First-principles data

SnGe3S2Se2 (R3m) by SG4 -> cell volume (hexagonal axes, 24 atoms) 508.2 Å³
AlZn2AgSe4 (I-42m) by HSE06 -> cell volume V (Z = 2) 383.4 Å³, volume per atom 23.96 Å³
SnTl3SbSe4 (Cm) by r2SCAN+rVV10 -> unit cell volume 552.1 Å³, number of atoms in the cell 18
SrMg2CuGa (I4mm) by MS2 -> cell volume (Z = 2) 230.5 Å³
Ga3P2Sb (P3m1) by PBEsol -> volume of the conventional unit cell 136.5 Å³, number of atoms in the cell 6
Ca2SnO4 (Cmce) by HSE06 -> volume of the conventional unit cell 379.1 Å³, number of formula units Z 4
Zn2Ni6Tm3 (Im-3m) by r²SCAN -> unit cell volume 667.0 Å³, number of atoms in the cell 44
zinc-blende InP (F-43m) by PET-OMat-S (machine-learned potential) -> volume of the conventional unit cell (8 atoms) 211.6 Å³
Zn3AuSr (I4mm) by r2SCAN+SOC -> volume of the conventional unit cell (10 atoms) 205.2 Å³
SmH3O3 (P63/m) by PET-OMat-S (machine-learned potential) -> volume of the unit cell 132.1 Å³, number of formula units Z 2
tetragonal perovskite RuSrO3 (I4/mcm) by PBE -> unit-cell volume 248.5 Å³, number of atoms in the cell 20, volume per atom 12.42 Å³
WNbTa2Se6 (R3) by PBEsol -> unit cell volume (hexagonal axes) 591.7 Å³, number of formula units Z 3
C4H8N2O4 (C2/m) by vdW-DF -> cell volume V 348.9 Å³, number of atoms in the cell 36
Ta6CN2 (P-31m) by BLYP -> cell volume V (9 atoms) 126.7 Å³
SnTl2SeS (P21/m) by r2SCAN+rVV10 -> unit-cell volume (Z = 2) 302.7 Å³, volume per atom 30.27 Å³
Mg2CaS3 (P-3m1) by HSE06 -> volume of the conventional unit cell 115.7 Å³, number of formula units Z 1